{"formula": "Fe2Mn", "sg": "C2/m", "xc": "WC", "total magnetic moment per formula unit [μB]": 0.00}
{"formula": "Os3Zr3BP2", "sg": "P-62m", "xc": "PBEsol", "total magnetic moment per formula unit [μB]": 0.00}
{"formula": "Co3Fe3Mn2", "sg": "R-3m", "xc": "PBEsol", "remark": "doubtful; another spin order may be lower", "total magnetic moment per formula unit [μB]": 4.25}
{"formula": "KP3", "sg": "R3", "xc": "r2SCAN", "total magnetic moment per formula unit [μB]": 0.00}
{"formula": "Pt4La3", "sg": "Immm", "xc": "r2SCAN", "total magnetic moment per formula unit [μB]": 0.00}
{"formula": "Ca5P3F", "sg": "P63/mcm", "xc": "r²SCAN+rVV10", "total magnetic moment per formula unit [μB]": 0.00}
{"formula": "ScTlSe2", "sg": "R-3m", "xc": "r²SCAN+rVV10", "total magnetic moment per formula unit [μB]": 0.00}
{"formula": "AlZn7Sm16Sb32", "sg": "I-42m", "xc": "r²SCAN+rVV10", "remark": "4f moments left out", "total magnetic moment per formula unit [μB]": 0.00}
{"formula": "CrGeTe2", "sg": "Pnnm", "xc": "PBE", "remark": "another spin order may be lower", "total magnetic moment per formula unit [μB]": 4.00}
{"formula": "NiPdFe", "sg": "P-6m2", "xc": "AM05", "remark": "another spin order may be lower", "total magnetic moment per formula unit [μB]": 3.84}
{"formula": "Zn2IrFe2RuTi2", "sg": "P-4m2", "xc": "PBEsol", "remark": "another spin order may be lower", "total magnetic moment per formula unit [μB]": 2.44}
{"formula": "ThPbO4", "sg": "P2_1/c", "xc": "r²SCAN+rVV10", "total magnetic moment per formula unit [μB]": 0.00}
{"formula": "SnZn4Ni15", "sg": "P4/mmm", "xc": "r2SCAN", "total magnetic moment per formula unit [μB]": 6.28}
{"formula": "CaBiSc3Te4", "sg": "P2/m", "xc": "r2SCAN", "total magnetic moment per formula unit [μB]": 0.00}
{"formula": "TiTaO4", "sg": "I-4m2", "xc": "PBE", "total magnetic moment per formula unit [μB]": 0.78}
{"formula": "Co4Mo", "sg": "I4/m", "xc": "optPBE-vdW", "remark": "another spin order may be lower", "total magnetic moment per formula unit [μB]": 3.66}